{"compound": "CeOAt", "space_group": "P4/nmm, #129", "method": "r2SCAN+rVV10", "EFG tensor eigenvalue Vzz for O [×10²¹ V/m²]": -0.43, "O-site field-gradient asymmetry parameter": 0.31, "size of the O NMR quadrupolar coupling CQ [MHz]": 0.266, "highest-frequency O NQR line [MHz]": 0.078, "EFG tensor eigenvalue Vzz for At [×10²¹ V/m²]": 3.35, "At-site field-gradient asymmetry parameter": 0.23}